DFT results

Compound, System, Method, Enthalpy of fusion at 1120 K from ab initio molecular dynamics [kJ/mol], AIMD relative volume change from crystal to melt at 1120 K [%], Liquid density at 1120 K from ab initio molecular dynamics [g/cm³], "Atomic diffusivity D_avg (melt, 1120 K, AIMD) [10⁻⁵ cm²/s]", AIMD DOS at EF of the melt at 1120 K [per eV and atom], Mean atomic volume of the crystalline phase from first-principles MD at 1120 K [Å³ per atom]
MnP-type nickel monogermanide (NiGe), "temperature: 1120, phases: both", r2SCAN, 41.8, 5.6, 7.34, 1.2, 0.50, 14.07